Computed values

We ran r²SCAN on La3TiAl8 (space group R3m, no. 160) and found that its enthalpy of formation is -0.42 eV atom⁻¹.
When lanthanum oxynitride glass (LaO1.225N0.183) is calculated with r²SCAN+rVV10 (remark: a learned potential made the glass), the harmonic vibrational heat capacity per unit mass at 100 K is 0.176 J/(g K), the harmonic vibrational heat capacity per unit mass at 150 K is 0.241 J/(g K), the harmonic vibrational heat capacity per unit mass at 200 K is 0.282 J/(g K), the harmonic vibrational heat capacity per unit mass at 250 K is 0.308 J/(g K), the harmonic vibrational heat capacity per unit mass at 300 K is 0.325 J/(g K) and the harmonic vibrational heat capacity per unit mass at 400 K is 0.344 J/(g K).